Calculated properties

NaHoSe2 in R-3m
functional: r2SCAN
remark: 4f moments left out
magnetic moment per formula unit: 0.00 μB

radium lead tin sulfide Ra2PbSn2S5 in No. 7
functional: r²SCAN+rVV10
total magnetic moment: 0.00 μB per formula unit

Th2Ge2SiTe in No. 38
functional: r2SCAN
net moment per formula unit: 0.00 μB

TiNi6Pt4ZnAl8 in No. 139
functional: PBEsol
total spin moment: 0.00 μB/formula unit